Computed values

Formula  Symmetry  Method  Result
ordered Hf<sub>0.7</sub>Zr<sub>0.3</sub>  Immm  r²SCAN  Hf 5d partial density of states at the Fermi level per eV per Hf atom 0.94; Zr 4d partial density of states at the Fermi level per eV per Zr atom 0.88
Y2Pt4AgGa3  P-4m2  r²SCAN  Y 4d partial density of states at the Fermi level per eV per Y atom 0.65; Pt 5d partial density of states at the Fermi level per eV per Pt atom 0.19; Ag 4d partial density of states at the Fermi level per eV per Ag atom 0.070; Ga 4s partial density of states at the Fermi level per eV per Ga atom 0.063; Ga 4p partial density of states at the Fermi level per eV per Ga atom 0.41
Fe(CO<sub>3</sub>)<sub>2</sub>  P-3  r2SCAN+U+rVV10  Fe 3d partial density of states at the Fermi level per eV per Fe atom 0.11; C 2p partial density of states at the Fermi level per eV per C atom 0.002; O 2p partial density of states at the Fermi level per eV per O atom 0.26
La<sub>5</sub>Y<sub>6</sub>Sc  C2/m  r²SCAN  La 5d partial density of states at the Fermi level per eV per La atom 0.90; La 4f partial density of states at the Fermi level per eV per La atom 0.11; Y 4d partial density of states at the Fermi level per eV per Y atom 0.80; Sc 3d partial density of states at the Fermi level per eV per Sc atom 1.03
Ba<sub>2</sub>FeReO<sub>6</sub>  I4/mmm  r2SCAN+U  Ba 5d partial density of states at the Fermi level per eV per Ba atom 0.061; Fe 3d partial density of states at the Fermi level per eV per Fe atom 0.065; Re 5d partial density of states at the Fermi level per eV per Re atom 1.48; O 2p partial density of states at the Fermi level per eV per O atom 0.17
Y<sub>2</sub>RuGa<sub>6</sub>  P-3m1  r²SCAN  Y 4d partial density of states at the Fermi level per eV per Y atom 0.75; Ru 4d partial density of states at the Fermi level per eV per Ru atom 1.61; Ga 4s partial density of states at the Fermi level per eV per Ga atom 0.064; Ga 4p partial density of states at the Fermi level per eV per Ga atom 0.35
CaZrRh  P4/nmm  r²SCAN  Ca 3d partial density of states at the Fermi level per eV per Ca atom 0.57; Zr 4d partial density of states at the Fermi level per eV per Zr atom 1.52; Rh 4d partial density of states at the Fermi level per eV per Rh atom 0.39
Sc<sub>5</sub>Mg<sub>6</sub>Zr  Cmmm  r²SCAN  Sc 3d partial density of states at the Fermi level per eV per Sc atom 1.38; Zr 4d partial density of states at the Fermi level per eV per Zr atom 1.17
ScPd<sub>8</sub>Sb<sub>2</sub>  C2/m  r²SCAN  Sc 3d partial density of states at the Fermi level per eV per Sc atom 0.35; Pd 4d partial density of states at the Fermi level per eV per Pd atom 0.23; Sb 5s partial density of states at the Fermi level per eV per Sb atom 0.053; Sb 5p partial density of states at the Fermi level per eV per Sb atom 0.44
MnPdTiSe4  Cm  r²SCAN  Mn 3d partial density of states at the Fermi level per eV per Mn atom 0.24; Pd 4d partial density of states at the Fermi level per eV per Pd atom 0.84; Ti 3d partial density of states at the Fermi level per eV per Ti atom 0.62; Se 4p partial density of states at the Fermi level per eV per Se atom 0.38
V<sub>4</sub>Ni<sub>5</sub>  I4/mmm  r²SCAN  V 3d partial density of states at the Fermi level per eV per V atom 1.21; Ni 3d partial density of states at the Fermi level per eV per Ni atom 0.65
Ni<sub>2</sub>Au<sub>8</sub>Zn  C2/m  r²SCAN  Ni 3d partial density of states at the Fermi level per eV per Ni atom 1.19; Au 5d partial density of states at the Fermi level per eV per Au atom 0.098; Zn 3d partial density of states at the Fermi level per eV per Zn atom 0.004
HfTiSi  P-62m  r²SCAN  Hf 5d partial density of states at the Fermi level per eV per Hf atom 0.47; Ti 3d partial density of states at the Fermi level per eV per Ti atom 0.66; Si 3p partial density of states at the Fermi level per eV per Si atom 0.075
YCoZn  Pnma  r²SCAN  Y 4d partial density of states at the Fermi level per eV per Y atom 0.74; Co 3d partial density of states at the Fermi level per eV per Co atom 0.67; Zn 3d partial density of states at the Fermi level per eV per Zn atom 0.012
LuNiGe  Pnma  r²SCAN  Lu 5d partial density of states at the Fermi level per eV per Lu atom 0.42; Lu 4f partial density of states at the Fermi level per eV per Lu atom 0.004; Ni 3d partial density of states at the Fermi level per eV per Ni atom 0.51; Ge 4s partial density of states at the Fermi level per eV per Ge atom 0.017; Ge 4p partial density of states at the Fermi level per eV per Ge atom 0.34
Ta<sub>2</sub>FePt<sub>6</sub>  C2/m  r²SCAN  Ta 5d partial density of states at the Fermi level per eV per Ta atom 0.48; Fe 3d partial density of states at the Fermi level per eV per Fe atom 0.62; Pt 5d partial density of states at the Fermi level per eV per Pt atom 0.25